With r²SCAN+rVV10, we obtain for amorphous Ge37Si18Se45 (remark: a learned potential made the glass; this method failed its lab check; its conductivities tend to be low) a κ at 300 K in the Allen-Feldman model of 0.199 W m-1 K-1 and a 300 K thermal diffusivity of 0.139 mm²/s. With r²SCAN+rVV10, we obtain for amorphous Ge34As15Se51 (remark: a learned potential made the glass; this method failed its lab check; its conductivities tend to be low) a κ at 300 K in the Allen-Feldman model of 0.168 W m-1 K-1 and a 300 K thermal diffusivity of 0.119 mm²/s. Calculations on a-Ta2O5–Al2O3 (95 mol% Ta2O5, 5 mol% Al2O3) with r²SCAN+rVV10 (remark: a learned potential made the glass; this method failed its lab check; its conductivities tend to be low) yield a κ at 300 K in the Allen-Feldman model of 0.680 W m-1 K-1 and a 300 K thermal diffusivity of 0.314 mm²/s. With r²SCAN+rVV10, we obtain for a-C (mass density 3.079 g cm⁻³) (remark: a learned potential made the glass; this method failed its lab check; its conductivities tend to be low) a κ at 300 K in the Allen-Feldman model of 2.32 W m-1 K-1 and a 300 K thermal diffusivity of 1.17 mm²/s. With r²SCAN+rVV10, we obtain for a-Al2O3–SiO2–BaO (40.8 mol% Al2O3, 49.3 mol% SiO2, 9.9 mol% BaO) (remark: a learned potential made the glass; this method failed its lab check; its conductivities tend to be low) a κ at 300 K in the Allen-Feldman model of 0.963 W m-1 K-1 and a 300 K thermal diffusivity of 0.474 mm²/s. With r²SCAN+rVV10, we obtain for a-Si21Te79 (at.%) (remark: a learned potential made the glass; this method failed its lab check; its conductivities tend to be low) a κ at 300 K in the Allen-Feldman model of 0.115 W m-1 K-1 and a 300 K thermal diffusivity of 0.106 mm²/s. With r²SCAN+rVV10, we obtain for a-Ta2O5–TeO2 (15.6 mol% Ta2O5, 84.4 mol% TeO2) (remark: a learned potential made the glass; this method failed its lab check; its conductivities tend to be low) a κ at 300 K in the Allen-Feldman model of 0.549 W m-1 K-1 and a 300 K thermal diffusivity of 0.263 mm²/s. Calculations on a-Si0.95Al0.05O1.05N0.62 with r²SCAN+rVV10 (remark: a learned potential made the glass; this method failed its lab check; its conductivities tend to be low) yield a κ at 300 K in the Allen-Feldman model of 1.00 W m-1 K-1 and a 300 K thermal diffusivity of 0.553 mm²/s. With r²SCAN+rVV10, we obtain for a-HfO2–ZrO2–TiO2 (47 mol% HfO2, 40 mol% ZrO2, 13 mol% TiO2) (remark: a learned potential made the glass; this method failed its lab check; its conductivities tend to be low) a κ at 300 K in the Allen-Feldman model of 0.952 W m-1 K-1 and a 300 K thermal diffusivity of 0.360 mm²/s. Calculations on amorphous Al46Zr38Hf16 oxide with r²SCAN+rVV10 (remark: a learned potential made the glass; this method failed its lab check; its conductivities tend to be low) yield a κ at 300 K in the Allen-Feldman model of 1.02 W m-1 K-1 and a 300 K thermal diffusivity of 0.402 mm²/s. With r²SCAN+rVV10, we obtain for amorphous Ta50Bi45Ge5 oxide (remark: a learned potential made the glass; this method failed its lab check; its conductivities tend to be low) a κ at 300 K in the Allen-Feldman model of 0.566 W m-1 K-1 and a 300 K thermal diffusivity of 0.267 mm²/s. With r²SCAN+rVV10, we obtain for a-SiO2–Li2O–Y2O3 (71 mol% SiO2, 21.3 mol% Li2O, 7.7 mol% Y2O3) (remark: a learned potential made the glass; this method failed its lab check; its conductivities tend to be low) a κ at 300 K in the Allen-Feldman model of 0.861 W m-1 K-1 and a 300 K thermal diffusivity of 0.408 mm²/s. Calculations on a-Ta2O5–SiO2 (69.5 mol% Ta2O5, 30.5 mol% SiO2) with r²SCAN+rVV10 (remark: a learned potential made the glass; this method failed its lab check; its conductivities tend to be low) yield a κ at 300 K in the Allen-Feldman model of 0.629 W m-1 K-1 and a 300 K thermal diffusivity of 0.308 mm²/s. With r²SCAN+rVV10, we obtain for a-TiO2–Ga2O3–GeO2–SiO2 (35.1 mol% TiO2, 17 mol% Ga2O3, 24.6 mol% GeO2, 23.4 mol% SiO2) (remark: a learned potential made the glass; this method failed its lab check; its conductivities tend to be low) a κ at 300 K in the Allen-Feldman model of 0.766 W m-1 K-1 and a 300 K thermal diffusivity of 0.354 mm²/s. With r²SCAN+rVV10, we obtain for a-As26Sb31Te11Se32 (at.%) (remark: a learned potential made the glass; this method failed its lab check; its conductivities tend to be low) a κ at 300 K in the Allen-Feldman model of 0.154 W m-1 K-1 and a 300 K thermal diffusivity of 0.117 mm²/s. Calculations on a-Si81N12O7 (at.%, mass density 2.475 g cm⁻³) with r²SCAN+rVV10 (remark: a learned potential made the glass; this method failed its lab check; its conductivities tend to be low) yield a κ at 300 K in the Allen-Feldman model of 0.762 W m-1 K-1 and a 300 K thermal diffusivity of 0.426 mm²/s. Calculations on a-Ge19Sb36Te28S17 (at.%) with r²SCAN+rVV10 (remark: a learned potential made the glass; this method failed its lab check; its conductivities tend to be low) yield a κ at 300 K in the Allen-Feldman model of 0.147 W m-1 K-1 and a 300 K thermal diffusivity of 0.115 mm²/s. With r²SCAN+rVV10, we obtain for a-TiO2–Nb2O5–La2O3–ZrO2 (74.3 mol% TiO2, 13.8 mol% Nb2O5, 6 mol% La2O3, 6 mol% ZrO2) (remark: a learned potential made the glass; this method failed its lab check; its conductivities tend to be low) a κ at 300 K in the Allen-Feldman model of 0.993 W m-1 K-1 and a 300 K thermal diffusivity of 0.400 mm²/s. Calculations on a-Ta2O5–Y2O3–HfO2 (52.3 mol% Ta2O5, 27.9 mol% Y2O3, 19.8 mol% HfO2) with r²SCAN+rVV10 (remark: a learned potential made the glass; this method failed its lab check; its conductivities tend to be low) yield a κ at 300 K in the Allen-Feldman model of 0.787 W m-1 K-1 and a 300 K thermal diffusivity of 0.335 mm²/s. Calculations on amorphous Si47N43O10 at 2.877 g/cm³ with r²SCAN+rVV10 (remark: a learned potential made the glass; this method failed its lab check; its conductivities tend to be low) yield a κ at 300 K in the Allen-Feldman model of 1.20 W m-1 K-1 and a 300 K thermal diffusivity of 0.592 mm²/s. With r²SCAN+rVV10, we obtain for a-Ta2O5–La2O3–Nb2O5 (50 mol% Ta2O5, 25 mol% La2O3, 25 mol% Nb2O5) (remark: a learned potential made the glass; this method failed its lab check; its conductivities tend to be low) a κ at 300 K in the Allen-Feldman model of 0.662 W m-1 K-1 and a 300 K thermal diffusivity of 0.305 mm²/s. With r²SCAN+rVV10, we obtain for a-Ge6As10Te76Se8 (at.%) (remark: a learned potential made the glass; this method failed its lab check; its conductivities tend to be low) a κ at 300 K in the Allen-Feldman model of 0.137 W m-1 K-1 and a 300 K thermal diffusivity of 0.119 mm²/s. With r²SCAN+rVV10, we obtain for amorphous La57Hf43 oxide (remark: a learned potential made the glass; this method failed its lab check; its conductivities tend to be low) a κ at 300 K in the Allen-Feldman model of 0.752 W m-1 K-1 and a 300 K thermal diffusivity of 0.333 mm²/s. With r²SCAN+rVV10, we obtain for a-HfO2-ZrO2 (molar ratio 56:44) (remark: a learned potential made the glass; this method failed its lab check; its conductivities tend to be low) a κ at 300 K in the Allen-Feldman model of 0.899 W m-1 K-1 and a 300 K thermal diffusivity of 0.353 mm²/s.